DFT results

According to HSE, monoclinic Mg<sub>4</sub>Zn<sub>3</sub>Cd<sub>3</sub>Se<sub>8</sub>Te<sub>2</sub> (Cm, monoclinic) (remark: doubtful: it includes the strain energy of another functional's geometry) has a ΔH<sub>mix</sub> relative to Mg<sub>2</sub>Zn<sub>3</sub>Se<sub>4</sub>Te (R3m) and Mg<sub>2</sub>Cd<sub>3</sub>Se<sub>4</sub>Te (R3m) of 1.264 meV per atom.